Within r²SCAN, the (100) surface of Al2BiS4 [P4/nnc] is found to have a γ<sub>surf</sub> of 0.3 J/m2. The (110) surface of NiIn2S4 [Imma] (ending in half a plane of In over S) was studied in r²SCAN, where its γ<sub>surf</sub> equals 0.6 J/m2. Within r2SCAN+rVV10, a (110)-oriented NaSbS<sub>2</sub> surface [#12] (remark: perhaps lowered by a distortion) is found to have a γ<sub>surf</sub> of 0.3 J/m2. Within r2SCAN+SOC, a (10-10)-oriented Mg<sub>2</sub>Ga surface [#189] (20.1 Å film) (remark: doubtful: it includes the strain energy of another functional's geometry) is found to have a γ<sub>surf</sub> of 0.8 J/m2. Within r2SCAN+rVV10, the (0001) surface of Tb5Sb3 [P63/mcm] (ending in half a plane of Tb over Tb3Sb3) is found to have a γ<sub>surf</sub> of 1.1 J/m2.